Computed values

Sc<sub>2</sub>GeAt<sub>2</sub> in R-3m was studied in r²SCAN+rVV10, where its energy above hull equals 0.0 meV/atom, its density equals 6.52 g/cm³, its formation energy with spin-orbit coupling equals -1.010 eV/atom and its states at Fermi level with spin-orbit coupling equals 0.15 per eV per atom. AgRe<sub>2</sub>Hf<sub>3</sub> in P4/mmm was studied in DFT-r2SCAN, where its volume equals 18.3 Å³ per atom. Within r²SCAN+U, CrAl<sub>2</sub>O<sub>5</sub> in C2/c (600 K) is found to have a lattice thermal conductivity within one 100 nm grain (a) of 5.0 W/(m K), a lattice thermal conductivity within one 100 nm grain (b) of 5.5 W/(m K) and a lattice thermal conductivity within one 100 nm grain (c) of 6.4 W/(m K). Cr<sub>Mg</sub> in Mg<sub>2</sub>BaP<sub>2</sub> in P-3m1 (under the most favorable growth conditions for the defect) was studied in r²SCAN+rVV10 with HSE06 band edges, where its formation energy with Fermi level at valence band top (charge +3) equals 0.13 eV, its formation energy with Fermi level at valence band top (charge +2) equals -0.32 eV, its formation energy with Fermi level at valence band top (charge +1) equals 0.15 eV, its formation energy with Fermi level at valence band top (charge 0) equals 0.98 eV and its formation energy with Fermi level at valence band top (charge -1) equals 2.27 eV.